DFT results

orthorhombic Cu2NiTeO6 [I2_12_12_1] was studied in r2SCAN+U, where its nearest neighbours (Cu–O) equals 1.91 Å, its nearest neighbours (Te–O) equals 1.92 Å and its nearest neighbours (Ni–O) equals 2.01 Å. orthorhombic InSbSe3 [Cmc2_1] was studied in r2SCAN+rVV10, where its nearest neighbours (Sb–Se) equals 2.68 Å and its nearest neighbours (In–Se) equals 2.71 Å. tetragonal BaAu2Zn2 [I4/mmm] was studied in r2SCAN, where its nearest neighbours (Au–Zn) equals 2.64 Å and its nearest neighbours (Ba–Au) equals 3.48 Å. Within r2SCAN+U, orthorhombic Mn3V2O8 is found to have a nearest neighbours (V–O) of 1.71 Å and a nearest neighbours (Mn–O) of 2.09 Å. Within r2SCAN, monoclinic NaBa2ReN4 [P2_1/m] is found to have a nearest neighbours (Re–N) of 1.81 Å, a nearest neighbours (Na–N) of 2.34 Å and a nearest neighbours (Ba–N) of 2.73 Å. Y3Ga2Al3 [Cmcm] was studied in r2SCAN, where its nearest neighbours (Ga–Al) equals 2.59 Å and its nearest neighbours (Y–Al) equals 3.06 Å. Within r2SCAN, orthorhombic Ti5NbRh6 [Immm] is found to have a nearest neighbours (Ti–Rh) of 2.56 Å and a nearest neighbours (Ti–Nb) of 2.73 Å. cubic NbVCrFe [F-43m] was studied in r2SCAN, where its nearest neighbours (Nb–Cr) equals 2.62 Å, its nearest neighbours (Nb–Fe) equals 2.62 Å and its nearest neighbours (V–Cr) equals 2.62 Å. Within r2SCAN, Mg5Ga [P-6m2] is found to have a nearest neighbours (Mg–Ga) of 2.87 Å and a nearest neighbours (Mg–Mg) of 3.15 Å. Within r2SCAN, Sr3Pt7Sn2 [R-3m] is found to have a nearest neighbours (Pt–Sn) of 2.67 Å, a nearest neighbours (Pt–Pt) of 2.76 Å, a nearest neighbours (Sr–Pt) of 3.26 Å and a nearest neighbours (Sr–Sn) of 3.31 Å. Within r2SCAN, tetragonal Ni2RuPd [P4/mmm] is found to have a nearest neighbours (Ni–Ru) of 2.53 Å and a nearest neighbours (Pd–Pd) of 2.63 Å. Sr5AlI5 [C2/m] was studied in r2SCAN+rVV10, where its nearest neighbours (Sr–Al) equals 3.10 Å and its nearest neighbours (Sr–I) equals 3.34 Å. rhombohedral Ba3LaYS6 [R-3c] was studied in r2SCAN+rVV10, where its nearest neighbours (Y–S) equals 2.71 Å, its nearest neighbours (La–S) equals 2.91 Å and its nearest neighbours (Ba–S) equals 3.16 Å. trigonal RbSbSeO6 [P312] was studied in r2SCAN, where its nearest neighbours (Se–O) equals 1.82 Å, its nearest neighbours (Sb–O) equals 2.00 Å and its nearest neighbours (Rb–O) equals 2.88 Å. Within r2SCAN, hexagonal Zr6In2Al [P-62m] is found to have a nearest neighbours (Zr–Al) of 2.79 Å and a nearest neighbours (Zr–In) of 3.00 Å. triclinic C10H5ClO3 [P-1] was studied in r2SCAN+rVV10, where its nearest neighbours (C–H) equals 1.08 Å, its nearest neighbours (C–O) equals 1.22 Å, its nearest neighbours (C–C) equals 1.36 Å and its nearest neighbours (C–Cl) equals 1.74 Å.